First-principles data

1. Mo3FeB3 [Cmcm]: r2SCAN+SOC MAE per unit volume 0.87 MJ/m³, magnetocrystalline anisotropy energy 0.39 meV per magnetic atom, magnetocrystalline anisotropy field μ₀H_A 8.1 T, magnetic hardness parameter κ 3.90, theoretical maximum energy product 14 kJ/m³, spin part of the magnetisation 0.27 T
2. RbLiCaI4 [P21/m]: r2SCAN+rVV10 Bader volume averaged over Rb sites 31.0 Å³, Bader volume averaged over Li sites 3.8 Å³, Bader volume averaged over Ca sites 15.7 Å³, Bader volume averaged over I sites 54.4 Å³
3. Co2PdPt3 [P4/mmm]: r2SCAN meta-GGA magnetic moment on the cobalt atom 2.24 μB, magnetic moment on the palladium atom 0.24 μB
4. molysite (ferric chloride) [R-3]: DFT-LDA (remark: not the ground state) calculated band-gap energy 0.33 eV